DFT results

SnPb5Se5Te (space group P3m1) by PBEsol → volume of the unit cell 344.3 Å³, number of formula units Z 1, volume per atom 28.69 Å³
HfScW2Mo2 (space group Imm2) by PBEsol → volume of the unit cell 212.9 Å³, number of formula units Z 2
MgZrIrAl (space group F-43m) by r2SCAN → volume of the unit cell 264.6 Å³, number of atoms in the cell 16
Hg2SSe (space group P-4m2) by PET-MAD-S 1.6 (machine-learned potential) → volume of the unit cell (4 atoms) 111.7 Å³